{"compound": "Mn3PaO6", "space_group": "P1, triclinic", "method": "harmonic phonons (r2SCAN, with PBEsol+U's Born charges)", "high-to-low edge ratio of the lowest-lying vibrational band gap at the r2SCAN level (1 if no gap opens)": 1.08, "zero-point vibrational energy (ZPVE) from the r2SCAN meta-GGA [meV atom⁻¹]": 57.0, "phonon entropy at 298 K calculated with r2SCAN [J/(mol K)]": 220, "harmonic heat capacity CV at 298 K (r2SCAN) [J/(mol K)]": 203}
{"compound": "SrAu12Al6", "space_group": "R-3m, rhombohedral", "method": "r2SCAN meta-GGA", "energy above the hull (EAH) [meV atom⁻¹]": 63, "cohesive energy of the solid [eV atom⁻¹]": 3.76, "DOS(EF) [per eV per atom]": 0.27, "bare electronic specific heat coefficient γ [mJ/(mol K²)]": 12.3, "ρ [g/cm³]": 12.19, "ΔHf (incl. SOC) [eV atom⁻¹]": -0.386}
{"compound": "VO2(A) (VO2)", "space_group": "P4/ncc, tetragonal", "method": "r2SCAN+U", "S_vib at 50 K [J/(mol K)]": 1.5, "S_vib at 100 K [J/(mol K)]": 8.7, "S_vib at 200 K [J/(mol K)]": 28.8, "S_vib at 298 K [J/(mol K)]": 48.0, "S_vib at 600 K [J/(mol K)]": 91.5, "S_vib at 1000 K [J/(mol K)]": 127.5, "measured": "standard entropy 51.46 J/(mol K) (A (low-temperature), 298 K)"}
{"compound": "γ-Sn3N4", "method": "r2SCAN meta-GGA", "S_vib at 50 K [J/(mol K)]": 7.0, "S_vib at 100 K [J/(mol K)]": 29.4, "S_vib at 200 K [J/(mol K)]": 79.8, "S_vib at 298 K [J/(mol K)]": 125.3, "S_vib at 600 K [J/(mol K)]": 227.5, "S_vib at 1000 K [J/(mol K)]": 312.2}
{"compound": "PdPtGe2", "space_group": "P21/m, monoclinic", "method": "r2SCAN meta-GGA", "energy above the hull (EAH) [meV atom⁻¹]": 0.0, "cohesive energy of the solid [eV atom⁻¹]": 4.85, "DOS(EF) [per eV per atom]": 0.26, "bare electronic specific heat coefficient γ [mJ/(mol K²)]": 2.44, "ρ [g/cm³]": 11.37, "ΔHf (incl. SOC) [eV atom⁻¹]": -0.446}
{"compound": "Mn2Ga2Se5", "space_group": "P-3m1, trigonal", "method": "r2SCAN+rVV10", "S_vib at 50 K [J/(mol K)]": 47.7, "S_vib at 100 K [J/(mol K)]": 128.7, "S_vib at 200 K [J/(mol K)]": 254.7, "S_vib at 298 K [J/(mol K)]": 338.4, "S_vib at 600 K [J/(mol K)]": 490.5, "S_vib at 1000 K [J/(mol K)]": 604.8}
{"compound": "(110) L21 TmPd2Sn surface", "system": "slab thickness = 4.7 Å", "method": "PBEsol+DMFT", "electronic specific-heat coefficient γ [mJ/(mol K²)]": 3.820}
{"compound": "wolframite-type ScNbO4", "method": "DFT (PBEsol)", "mean linear expansion coefficient α at 300 K [×10⁻⁶ K⁻¹]": 3.821, "thermodynamic Grüneisen parameter γth at 300 K": 0.725, "Cp at 300 K [J/(mol K)]": 113.34, "S_298.15 [J/(mol K)]": 104.40}
{"compound": "Ti2V2SiGe", "space_group": "I4mm, tetragonal", "method": "PBEsol+DMFT", "electronic specific-heat coefficient γ [mJ/(mol K²)]": 9.282}
{"compound": "WIrCo2", "space_group": "Cmcm", "system": "(110) surface, 9.1 Å film", "method": "PBEsol+DMFT", "electronic specific-heat coefficient γ [mJ/(mol K²)]": 25.776}
{"compound": "AgInUTe3", "space_group": "Cmcm, orthorhombic", "method": "r2SCAN+rVV10", "energy above the hull (EAH) [meV atom⁻¹]": 74, "cohesive energy of the solid [eV atom⁻¹]": 3.81, "DOS(EF) [per eV per atom]": 0.39, "bare electronic specific heat coefficient γ [mJ/(mol K²)]": 5.52, "ρ [g/cm³]": 7.55, "ΔHf (incl. SOC) [eV atom⁻¹]": -0.589}
{"compound": "SrLaGe", "space_group": "Pnma, orthorhombic", "method": "r2SCAN meta-GGA", "energy above the hull (EAH) [meV atom⁻¹]": 87, "cohesive energy of the solid [eV atom⁻¹]": 3.84, "DOS(EF) [per eV per atom]": 0.27, "bare electronic specific heat coefficient γ [mJ/(mol K²)]": 1.92, "ρ [g/cm³]": 5.11}